pekovite (SrSi2B2O8); DFT (r2SCAN); 1D u_rms(Sr) at 298 K 0.080 Å; 1D u_rms(Si) at 298 K 0.059 Å; 1D u_rms(B) at 298 K 0.068 Å; 1D u_rms(O) at 298 K 0.083 Å
ordered In0.75Al0.25As (P-43m, #215); r²SCAN+rVV10; 1D u_rms(In) at 298 K 0.107 Å; 1D u_rms(Al) at 298 K 0.100 Å; 1D u_rms(As) at 298 K 0.098 Å
BaTm2Se4 (Pnma, #62); r²SCAN+rVV10; 1D u_rms(Ba) at 298 K 0.095 Å; 1D u_rms(Tm) at 298 K 0.088 Å; 1D u_rms(Se) at 298 K 0.090 Å
tin disulfide (SnS2) (Fd-3m, #227); DFT (r2SCAN); 1D u_rms(Sn) at 298 K 0.094 Å; 1D u_rms(S) at 298 K 0.096 Å
cadmium metavanadate (CdV2O6) (C2/m, #12); DFT (r2SCAN); 1D u_rms(Cd) at 298 K 0.098 Å; 1D u_rms(V) at 298 K 0.083 Å; 1D u_rms(O) at 298 K 0.116 Å
BaSrGe (Pnma); DFT (r2SCAN); 1D u_rms(Ba) at 298 K 0.145 Å; 1D u_rms(Sr) at 298 K 0.125 Å; 1D u_rms(Ge) at 298 K 0.124 Å
Rb4HgBi2 (R-3m, #166); r²SCAN+rVV10; 1D u_rms(Rb) at 298 K 0.210 Å; 1D u_rms(Hg) at 298 K 0.185 Å; 1D u_rms(Bi) at 298 K 0.188 Å
PbCl2-type ThS2 (Pnma); DFT (r2SCAN); 1D u_rms(Th) at 298 K 0.083 Å; 1D u_rms(S) at 298 K 0.090 Å
La2Cu2O5 (C2/m); DFT (r2SCAN); 1D u_rms(La) at 298 K 0.072 Å; 1D u_rms(Cu) at 298 K 0.074 Å; 1D u_rms(O) at 298 K 0.090 Å
Na2PtH4 (I4/mmm); DFT (r2SCAN); 1D u_rms(Na) at 298 K 0.144 Å; 1D u_rms(Pt) at 298 K 0.114 Å; 1D u_rms(H) at 298 K 0.191 Å
Gd3ScO6 (R-3); DFT (r2SCAN); 1D u_rms(Gd) at 298 K 0.064 Å; 1D u_rms(Sc) at 298 K 0.067 Å; 1D u_rms(O) at 298 K 0.078 Å
ZrSnTe (P4/nmm, #129); DFT (r2SCAN); 1D u_rms(Zr) at 298 K 0.073 Å; 1D u_rms(Sn) at 298 K 0.075 Å; 1D u_rms(Te) at 298 K 0.076 Å